Calculated properties

According to r2SCAN+rVV10, H5BNCl in No. 36 has a cell volume V (32 atoms) of 311.7 Å³.
At the SevenNet-l3i5 (machine-learned potential) level, Na2BaCdSb2 in No. 26 shows a cell volume V of 384.0 Å³, a number of atoms in the cell of 12 and a volume per atom of 32.00 Å³.
At the PBE+U level, Rb4K2Co2O5 in No. 12 shows a cell volume V (26 atoms) of 568.6 Å³ and a volume per atom of 21.87 Å³.
At the rMS-RPBEl level, LaBi2O4Br in No. 123 shows a cell volume V (Z = 1) of 153.1 Å³.
At the HSE06+D3 level, 2H-WS2 shows a cell volume V (Z = 2) of 107.7 Å³.
According to DFT (r2SCAN), Zr16Au17In15 in No. 217 has a cell volume V of 2161 Å³ and a number of atoms in the cell of 96.
According to DFT-PBEsol, WC-type NbN has a cell volume V (2 atoms) of 21.38 Å³ and a volume per atom of 10.69 Å³.
According to DFT-PBEsol, BaSb2 in No. 141 has a cell volume V of 379.8 Å³ and a number of formula units Z of 4.
According to DFT-PBEsol, BaPbZr2O6 in I4mm has a cell volume V (Z = 2) of 291.3 Å³.
According to PET-MAD-S 1.6 (machine-learned potential), CuAl5 in No. 10 has a cell volume V (Z = 1) of 89.99 Å³.
At the DFT (r2SCAN) level, Sr2Rh2Zn in No. 71 shows a cell volume V of 224.2 Å³ and a number of atoms in the cell of 10.
At the r2SCANh level, Mg8Be8Sn16BiP31 in No. 1 shows a cell volume V (64 atoms) of 1438 Å³.
At the DFT (r2SCAN) level, In11(CN2)3N9 in No. 157 shows a cell volume V of 460.2 Å³ and a number of atoms in the cell of 29.
At the DFT (r2SCAN) level, Hg2Cd in No. 139 shows a cell volume V of 143.1 Å³, a number of atoms in the cell of 6 and a volume per atom of 23.85 Å³.
According to DFT (r2SCAN), Cs3RbAuCl3 in No. 221 has a cell volume V of 342.1 Å³ and a number of formula units Z of 1.
According to SCAN+rVV10, SiGeCl4 in Pmn21 has a cell volume V of 332.4 Å³, a number of formula units Z of 2 and a volume per atom of 27.70 Å³.
At the DFT (r2SCAN) level, ErPdB4 in No. 139 shows a cell volume V of 520.3 Å³, a number of atoms in the cell of 48 and a volume per atom of 10.84 Å³.
At the r2SCAN+U level, Na4ZnMnO6 in No. 5 shows a cell volume V (24 atoms) of 259.4 Å³.
According to DFT (r2SCAN), CuNiFe2Cr8S16 in No. 160 has a cell volume V (hexagonal axes) of 1455 Å³ and a number of formula units Z of 3.
According to DFT (r2SCAN), NbVO5 in No. 84 has a cell volume V of 338.5 Å³ and a number of atoms in the cell of 28.
According to DFT-PBEsol, cubic CaF2 has a cell volume V of 159.7 Å³ and a number of formula units Z of 4.
According to vdW-DF3-opt1, Sc2YGaN4 in No. 160 has a cell volume V (hexagonal axes) of 277.3 Å³ and a number of formula units Z of 3.
At the r2SCAN+D3(BJ)-ATM level, YTaN2O in No. 62 shows a cell volume V (20 atoms) of 243.6 Å³.
According to hybrid DFT (HSE06), RbAlBiH in No. 156 has a cell volume V (4 atoms) of 113.2 Å³.